Calculated properties

## ordered Rb0.25K0.75BrF [Amm2]
SevenNet-0 (machine-learned potential) results
volume per atom: 26 A^3/atom